Simulation summary

orthorhombic RuW₂ (space group Cmcm); PBEsol+DMFT; electronic specific heat coefficient: 6.489 mJ/(mol K²)
orthorhombic AsCoSc₂ (space group Amm2), ε_biax = -1.2% in the (010) plane; PBEsol+DMFT; electronic specific heat coefficient: 10.476 mJ/(mol K²)